{"compound": "HfZr₅N₅", "space_group": "C2/m", "method": "isotropic Eliashberg theory in r2SCAN", "isotropic Eliashberg Tc [K]": 4.6}
{"compound": "Ba₅Si₂N₆", "space_group": "P2₁2₁2₁", "system": "K_Ba center, site 4a at 0.17 0.74 0.23, in equilibrium with the phases into which the crystal would decompose", "method": "r2SCAN with HSE06 band edges", "remark": "further charges may be stable", "formation energy at the VBM for charge state +1 [eV]": 2.42, "formation energy at the VBM for charge state 0 [eV]": 1.67, "formation energy at the VBM for charge state -1 [eV]": 2.23}
{"compound": "Ga7BN8", "space_group": "Cm", "system": "at 600 K", "method": "DFT-r2SCAN", "median phonon MFP for thermal transport [nm]": 70, "v_median of heat-carrying phonons [km/s]": 4.1, "median phonon lifetime (heat-carrying modes) [ps]": 13}
{"compound": "Sc₃Ni₆Zn₂", "space_group": "Im-3m", "method": "DFT-r2SCAN", "elastic constant C11 [GPa]": 182, "elastic constant C12 [GPa]": 95.2, "elastic constant C44 [GPa]": 81.1}
{"compound": "ScPt₂", "space_group": "Pnma", "method": "DFT-r2SCAN", "mean Bader basin volume V_Bader of Sc [Å^3]": 9.5, "mean Bader basin volume V_Bader of Pt [Å^3]": 19.9}
{"compound": "Cu₅Co₇", "space_group": "P3m1", "method": "DFT (LDA)", "magnetization M [μB/atom]": 0.88}
{"compound": "4H-silicon carbide", "system": "interstitial Ga diffusion, charge state +1", "method": "CCSD(T) embedded in RPA+", "remark": "this method missed its lab check", "migration energy within the (0 0 1) plane [eV]": 1.79}
{"compound": "YSi₃N₅", "space_group": "P2₁2₁2₁", "system": "Zr_Y center", "method": "r2SCAN with HSE06 band edges", "zero-phonon line energy E_ZPL for capture of a hole by the defect with charge 0 [eV]": 3.38, "Franck–Condon relaxation energy on hole trapping by the 0 charge state [eV]": 0.63, "mean energy of the phonons coupled to hole capture by a centre of charge 0 [meV]": 70, "lower bound to the Huang-Rhys S factor for hole capture at a centre in charge state 0": 8.9, "classical barrier for nonradiative hole capture in charge state 0 [eV]": 3.02, "free-to-bound emission peak (radiative hole capture, initial q = 0) [eV]": 2.75}
{"compound": "Li₈Mn₃Si₄O₁₅", "space_group": "Cm", "method": "DFT-HSE06", "remark": "the magnetic order is undecided", "magnetization M [μB/atom]": 0.17}
{"compound": "Sr₂IrCuIn₄", "space_group": "Amm2", "method": "DFT-r2SCAN", "electric field gradient Vzz at Cu [×10²¹ V/m²]": -1.41, "quadrupole asymmetry parameter for copper": 0.36, "Cu quadrupolar coupling constant CQ (absolute value) [MHz]": 7.52, "position of the highest-frequency peak in the copper NQR spectrum [MHz]": 3.84}
{"compound": "ordered Zr₀.₂₅Ti₀.₇₅Zn₂", "space_group": "P3m1", "method": "DFT-r2SCAN", "first-neighbor distance r(Zn–Zn) [Å]": 2.47, "Ti–Zn nearest-neighbor distance [Å]": 2.91, "Zr–Zn nearest-neighbor distance [Å]": 2.97}
{"compound": "Fm-3m Ag(110) on I-42d CuAlTe2(110)", "method": "r2SCAN+rVV10", "remark": "this method failed a lab check: work of separation", "work of separation (WoS) [J m-2]": 1.00}
{"compound": "Ac₂RhCl", "space_group": "R-3m", "method": "r2SCAN+rVV10", "absorption cross section per unit volume of a small sphere in water from 400 to 700 nm [μm²/μm³]": 18, "absorption cross section per unit volume of a small sphere in water from 700 to 1350 nm [μm²/μm³]": 8.3}
{"compound": "ordered Hf₂Ga₀.₅Al₀.₅", "space_group": "P4/mcc", "method": "DFT-r2SCAN", "Fermi-level DOS projected onto Hf 5d orbitals (per eV per Hf atom)": 0.99, "Fermi-level DOS projected onto Ga 4s orbitals (per eV per Ga atom)": 0.022, "Fermi-level DOS projected onto Ga 4p orbitals (per eV per Ga atom)": 0.34, "Fermi-level DOS projected onto Al 3p orbitals (per eV per Al atom)": 0.43}
{"compound": "Mg₂RhAu₃", "space_group": "Pm", "method": "DFT-r2SCAN", "interband contribution to ε2 at 3 eV": 10, "interband contribution to ε2 at 5 eV": 5.1}
{"compound": "Sc₂Se₃ (scandium(III) selenide)", "space_group": "P-1", "observed": "Sc2Se3 (Fddd): band gap = 2.13 eV", "method": "DFT-HSE06", "calculated minimum direct band gap [eV]": 2.31, "calculated energy gap including spin-orbit interaction [eV]": 1.50, "calculated spin-orbit-corrected direct band-gap energy [eV]": 2.16}